Computed values

At the DFT (r2SCAN) level, Cu<sub>3</sub>O<sub>16</sub>P<sub>4</sub>Sr<sub>3</sub> (No. 15) shows a nearest neighbours (P–O) of 1.51 Å, a nearest neighbours (Cu–O) of 1.91 Å and a nearest neighbours (Sr–O) of 2.46 Å. According to DFT (r2SCAN), a random alloy of BaPtGe1.5Si1.5 (I4mm) has an energy of formation of -0.66 eV/atom. At the hybrid DFT (HSE06) level, Cs<sub>2</sub>MgFe(CN)<sub>6</sub> (cesium magnesium hexacyanoferrate(II)) (No. 225) shows a theoretical least direct gap of 6.03 eV and a theoretical band gap with spin-orbit coupling of 5.77 eV. According to HSE06 + SOC, electrons as charge carriers in MgS<sub>2</sub>O<sub>6</sub>F<sub>2</sub> (magnesium fluorosulfate) (No. 147) has a Seebeck coefficient at 600 K (doping 1e+18 per cm³) of -514 μV/K, a Seebeck coefficient at 600 K (doping 1e+19 per cm³) of -318 μV/K and a Seebeck coefficient at 600 K (doping 1e+20 per cm³) of -139 μV/K. At the DFT (r2SCAN) level, a (100) slab of CsCl-type SmTl (Tl termination above Sm) shows a work function of 4.09 eV. At the DFT (r2SCAN) level, HfPdPtRh (No. 47) shows a plasma frequency of 4.25 eV, a rms Fermi velocity of 3.52 ×10⁵ m/s, a resistivity times mean free path of 11.0 ×10⁻¹⁶ Ω m², a lowest plasma frequency of 4.10 eV, a highest plasma frequency of 4.45 eV and a resistivity times mean free path along best axis of 9.00 ×10⁻¹⁶ Ω m². According to DFT (r2SCAN), a (11-2) slab of AsLiO<sub>6</sub>Y<sub>2</sub> (No. 14) has a surface energy of 1.28 J/m2. At the DFT (r2SCAN) level, CoC<sub>4</sub>N<sub>6</sub> (cobalt dicyanamide) (No. 58) shows an elastic constant (C11) of 8.3 GPa, an elastic constant (C12) of 8.1 GPa, an elastic constant (C13) of 12.7 GPa, an elastic constant (C22) of 23.0 GPa, an elastic constant (C23) of 24.6 GPa and an elastic constant (C33) of 145 GPa. According to mBJ, HgSeSnTe (No. 8) has a theoretical band gap of 0.68 eV. According to r2SCAN+rVV10, K<sub>4</sub>S<sub>8</sub>ScY<sub>3</sub> (No. 166) has an energy above hull of 9 meV/atom, a cohesive energy of 5.01 eV/atom and a density of 3.03 g/cm³. At the r2SCAN + SOC level, electrons as charge carriers in SnYZn (No. 194) (remark: The undoped crystal's own electrons and holes change the coefficient by 10 μV/K or more up to 10²¹ per cm³ at 300 K, up to 10²¹ at 600 K and up to 10²¹ at 900 K, and the second set's often at heavier doping and lower temperature too. Those values hang on the overlap, and on giving electrons and holes the same relaxation time. r2SCAN can close a real gap. HSE06 gives these bands no gap) shows a highest power factor over relaxation time (900 K) of 10 ×10¹⁰ W/(m K² s). According to r2SCAN with HSE06 band edges, the La<sub>3</sub>Se<sub>4</sub>/Si (100) interface (remark: this method failed its lab check) has an electron barrier of 0.15 eV and a hole barrier of 0.97 eV.